Computed values

formula & space group & functional & result \\
\hline
Sc2CuZn & P4/mmm & r²SCAN & CIELAB lightness L* 70; a* 3; colour coordinate b* 0.00; C*_ab 3 \\
rhombohedral Ba3Pd7Au2 & R-3m & r²SCAN & CIELAB lightness L* 77; a* 2; colour coordinate b* 1; C*_ab 2 \\
B2 LuIr & - & r²SCAN & CIELAB lightness L* 83; a* -5; colour coordinate b* 38; C*_ab 38 \\
orthorhombic Zr2NiRh5 & Pbam & r²SCAN & CIELAB lightness L* 76; a* -1; colour coordinate b* -8; C*_ab 8 \\
hexagonal CaLa3Rh2Si6 & P6/mmm & r²SCAN & CIELAB lightness L* 74; a* -4; colour coordinate b* 3; C*_ab 5 \\
Y2RhIr3 & R-3m & r²SCAN & CIELAB lightness L* 85; a* 2; colour coordinate b* 1; C*_ab 2 \\
CaAg8Zn2 & C2/m & r²SCAN & CIELAB lightness L* 90; a* -1; colour coordinate b* 1; C*_ab 1 \\
monoclinic Ti2Nb2Mo3 & C2/m & r²SCAN & CIELAB lightness L* 81; a* 1; colour coordinate b* 2; C*_ab 2 \\
CoAl2Si2 & C2/m & r²SCAN & CIELAB lightness L* 78; a* 1; colour coordinate b* 1; C*_ab 2 \\
CsNb6S8 & P-3 & r²SCAN & CIELAB lightness L* 71; a* -5; colour coordinate b* 1; C*_ab 5 \\
skutterudite nickel triphosphide & - & r²SCAN & CIELAB lightness L* 77; colour coordinate b* -1; C*_ab 7 \\
tetragonal CuGa2Te4 & P-42m & r2SCAN+rVV10 & CIELAB lightness L* 59; a* -4; colour coordinate b* -7; C*_ab 8 \\
Pd3Tl2Se2 & R-3m & r²SCAN & CIELAB lightness L* 67; a* 1; colour coordinate b* -1; C*_ab 2 \\
orthorhombic BaRh2Bi2 & Fddd & r2SCAN+rVV10 & CIELAB lightness L* 72; a* 2; colour coordinate b* 7; C*_ab 7 \\
orthorhombic ordered RhGe0.5Si0.5 & Pmn2_1 & r²SCAN & CIELAB lightness L* 75; a* -3; colour coordinate b* -1; C*_ab 3 \\
KBaPb4 & F-43m & r²SCAN & CIELAB lightness L* 86; a* 2; colour coordinate b* 16; C*_ab 16 \\
Y8Se3S4 & C2/m & r²SCAN & CIELAB lightness L* 79; a* 1; colour coordinate b* 18; C*_ab 18 \\
trigonal Sc2ZrN3 & P-3m1 & r²SCAN & CIELAB lightness L* 38; a* 45; colour coordinate b* -21; C*_ab 50 \\
WAs2 & C2/m & r²SCAN & CIELAB lightness L* 73; a* 0.00; colour coordinate b* 1; C*_ab 1 \\
cubic ThCu4Au & F-43m & r²SCAN & CIELAB lightness L* 83; a* -5; colour coordinate b* 5; C*_ab 7 \\
tetragonal Ti2FePd & P4/mmm & r²SCAN & CIELAB lightness L* 76; a* 2; colour coordinate b* 2; C*_ab 3 \\
hexagonal Ta2AgAl3 & P6_3/mmc & r²SCAN & CIELAB lightness L* 78; a* -4; colour coordinate b* 4; C*_ab 6 \\
Rh2Al9 & P21/c & r²SCAN & CIELAB lightness L* 81; a* 1; colour coordinate b* -4; C*_ab 4 \\
LaY2Pt9 & R-3m & r²SCAN & CIELAB lightness L* 83; a* -1; colour coordinate b* 3; C*_ab 3 \\
monoclinic Zr2NiSi & P2_1/m & r²SCAN & CIELAB lightness L* 73; a* 4; colour coordinate b* 1; C*_ab 4 \\
tetragonal YCuAs2 & I4/mmm & r²SCAN & CIELAB lightness L* 73; a* 4; colour coordinate b* 1; C*_ab 4 \\
Sc2IrPt3Si4 & P-4m2 & r²SCAN & CIELAB lightness L* 74; a* -1; colour coordinate b* 0.00; C*_ab 1 \\
trigonal Y2NiPt3In2 & P3m1 & r²SCAN & CIELAB lightness L* 77; a* 3; colour coordinate b* 8; C*_ab 9 \\
PtCu5Zn6 & Cmmm & r²SCAN & CIELAB lightness L* 88; a* 9; colour coordinate b* 25; C*_ab 27 \\
orthorhombic In5Te & Cmmm & r²SCAN & CIELAB lightness L* 91; a* -1; colour coordinate b* 1; C*_ab 1 \\
rhombohedral Ca4Pt2AgAu & R-3m & r²SCAN & CIELAB lightness L* 81; a* 1; colour coordinate b* 8; C*_ab 8 \\
rhombohedral La2RhAl3 & R-3m & r²SCAN & CIELAB lightness L* 81; a* -1; colour coordinate b* 3; C*_ab 3 \\